Simulation summary

## Mg3Sc2Co2 (C2/m)
PBEsol results
cell volume: 253.0 Å³
number of formula units Z: 2

## Ce2NiZrO6 (Fm-3m, #225)
PBE results
cell volume: 513.9 Å³
number of formula units Z: 4

## Al3NPAs (Imm2)
PBEsol results
cell volume: 204.6 Å³
number of atoms in the cell: 12

## MnZnAl2 (I4/mmm, #139)
r²SCAN results
cell volume: 113.0 Å³
number of formula units Z: 2

## InAl5As5Sb (Cm, #8)
PBEsol results
cell volume: 593.8 Å³
number of formula units Z: 2

## LaLuP2 (P4/mmm, #123)
PET-OMat-S (machine-learned potential) results
cell volume (4 atoms): 98.27 Å³
volume per atom: 24.57 Å³

## SnGe5P6 (Cm, #8)
r2SCAN+D3(BJ) results
cell volume (Z = 2): 539.1 Å³

## cubic CsPbF3 (Pm-3m, #221)
MACE-MPA-0 (machine-learned potential) results
cell volume (5 atoms): 118.3 Å³